Simulation summary

## Ag2BeSnS4 in I-4, Al on Sn's site, in the growth that favours it most
r²SCAN with HSE06 band edges results
formation energy for E_F in the middle of the band gap: 0.31 eV

## Cs5BiMo4O16 in #15, O monovacancy (VO), 8f (0.0, 0.08, 0.58), growth conditions giving the lowest defect formation energy
r²SCAN with HSE06 band edges results
remark: further charges may be stable
formation energy for E_F in the middle of the band gap: 0.54 eV

## SrAs2O6 in P-31m, F on O's site, in the growth that favours it most
r²SCAN with HSE06 band edges results
remark: further charges may be stable
formation energy for E_F in the middle of the band gap: 0.45 eV

## BaHf2O5 in #12, Hf-on-Ba antisite defect (HfBa), most favourable growth environment for this defect, position 4i, (x, y, z) = (0.15, 0, 0.5)
r²SCAN with HSE06 band edges results
remark: further charges may be stable
formation energy for E_F in the middle of the band gap: -2.04 eV

## Ca5MgTe6 in #12, I replacing Te (ITe), most favourable growth environment for this defect, position 4i, (x, y, z) = (0.26, 0, 0.74)
r²SCAN+rVV10 with HSE06 band edges results
formation energy for E_F in the middle of the band gap: -0.14 eV

## ordered Cd0.8Zn0.2S in #160, native S interstitial (S(i)), in the growth environment that most promotes this defect
r²SCAN with HSE06 band edges results
formation energy for E_F in the middle of the band gap: 1.04 eV

## Ba2OTe in #129, O monovacancy (VO), in the growth environment that most promotes this defect
r²SCAN+rVV10 with HSE06 band edges results
remark: further charges may be stable
formation energy for E_F in the middle of the band gap: -1.22 eV

## zinc-blende InAs, Ti replacing In (TiIn), in the growth environment that most promotes this defect
r²SCAN+rVV10 with HSE06 band edges results
formation energy for E_F in the middle of the band gap: 1.22 eV

## AgGaTe2 in #122, Te-on-Ga antisite defect (TeGa), in the growth environment that most promotes this defect
r²SCAN+rVV10 with HSE06 band edges results
formation energy for E_F in the middle of the band gap: 1.57 eV

## Ba3Bi2Se6 in C2/m, Se vacancy, site 4i at 0.19 0 0.25, in the growth that favours it most
r²SCAN+rVV10 with HSE06 band edges results
remark: further charges may be stable
formation energy for E_F in the middle of the band gap: -0.42 eV

## CoNbO4 in #12, native O interstitial (O(i)), chemical potential limit: equilibrium with host decomposition phases
r²SCAN with HSE06 band edges results
remark: further charges may be stable
formation energy for E_F in the middle of the band gap: 2.19 eV

## full-Heusler Fe2TiSi, As replacing Si (AsSi), in the growth environment that most promotes this defect
r²SCAN with HSE06 band edges results
formation energy for E_F in the middle of the band gap: 1.44 eV

## SrLaSbTe in #160, Te monovacancy (VTe), in the growth environment that most promotes this defect
r²SCAN+rVV10 with HSE06 band edges results
remark: further charges may be stable
formation energy for E_F in the middle of the band gap: 0.38 eV

## BaPdTe in #109, H interstitial (H(i)), in the growth environment that most promotes this defect
r²SCAN+rVV10 with HSE06 band edges results
formation energy for E_F in the middle of the band gap: 0.60 eV

## Y3CuGeS7 in #173, S monovacancy (VS), growth environment most conducive to this defect, lattice site 6c (0.1, 0.58, 0.26)
r²SCAN with HSE06 band edges results
remark: further charges may be stable
formation energy for E_F in the middle of the band gap: 1.08 eV

## SnCuEr3S7 in P63, no. 173, Er-on-Sn antisite, at the allowed chemical potentials that minimize its formation energy
r²SCAN with HSE06 band edges results
remark: further charges may be stable
formation energy for E_F in the middle of the band gap: 1.30 eV

## CsSnSe3 in #2, As replacing Se (AsSe), most favourable growth environment for this defect, position 2i, (x, y, z) = (0.19, 0.62, 0.61)
r²SCAN+rVV10 with HSE06 band edges results
formation energy for E_F in the middle of the band gap: 1.06 eV

## corundum-type In2O3 in R-3c, interstitial Li, in the growth that favours it most
r²SCAN with HSE06 band edges results
formation energy for E_F in the middle of the band gap: -0.75 eV

## Sr2GaNbO6 in #87, F replacing O (FO), Wyckoff site 8h, x = 0.22, y = 0.28, z = 0, growth conditions giving the lowest defect formation energy
r²SCAN with HSE06 band edges results
remark: further charges may be stable
formation energy for E_F in the middle of the band gap: -0.06 eV

## BaGeSiS4 in #11, Ge monovacancy (VGe), in the growth environment that most promotes this defect
r²SCAN+rVV10 with HSE06 band edges results
formation energy for E_F in the middle of the band gap: 1.06 eV

## MgAgSb (magnesium silver antimonide) in I-4c2, neodymium substitutional on silver, Wyckoff 4a (0, 0, 0.25), at the chemical potential limit that most favors the defect
r²SCAN with HSE06 band edges results
remark: further charges may be stable
formation energy for E_F in the middle of the band gap: 2.46 eV

## ordered LiTa0.75Nb0.25O3 in #146, N replacing O (NO), Wyckoff site 9b, x = 0.05, y = 0.34, z = 0.61, growth conditions minimizing the defect formation energy
r²SCAN with HSE06 band edges results
formation energy for E_F in the middle of the band gap: 2.13 eV

## CoSbS in #61, H interstitial (H(i)), in the growth environment that most promotes this defect
r²SCAN with HSE06 band edges results
formation energy for E_F in the middle of the band gap: 1.52 eV

## cubic GaAs, N replacing As (NAs), in the growth environment that most promotes this defect
r²SCAN with HSE06 band edges results
formation energy for E_F in the middle of the band gap: 1.68 eV

## Y3ScO6 in R-3, Mg on Y's site, in the growth that favours it most
r²SCAN with HSE06 band edges results
remark: further charges may be stable
formation energy for E_F in the middle of the band gap: 0.47 eV

## In6TeO12 in #148, Sn replacing In (SnIn), in the growth environment that most promotes this defect
r²SCAN with HSE06 band edges results
formation energy for E_F in the middle of the band gap: -0.97 eV

## Sr2GaSiP in P21/m, Si on P's site, in the growth that favours it most
r²SCAN+rVV10 with HSE06 band edges results
remark: further charges may be stable
formation energy for E_F in the middle of the band gap: 1.03 eV

## Cu3SbS4 in Pmn21, S on Sb's site, in the growth that favours it most
r²SCAN with HSE06 band edges results
remark: further charges may be stable
formation energy for E_F in the middle of the band gap: 1.13 eV

## titanite-type CaAlTaO5, Tb replacing Ca (TbCa), in the growth environment that most promotes this defect
r²SCAN with HSE06 band edges results
remark: further charges may be stable
formation energy for E_F in the middle of the band gap: -1.04 eV

## AlN in #136, Be replacing Al (BeAl), in the growth environment that most promotes this defect
r²SCAN with HSE06 band edges results
remark: further charges may be stable
formation energy for E_F in the middle of the band gap: 1.22 eV

## CdSbP in #5, O replacing P (OP), in the growth environment that most promotes this defect
r²SCAN+rVV10 with HSE06 band edges results
formation energy for E_F in the middle of the band gap: 1.85 eV

## half-Heusler YPdSb in #216, Sb monovacancy (VSb), in the growth environment that most promotes this defect
r²SCAN with HSE06 band edges results
formation energy for E_F in the middle of the band gap: 2.75 eV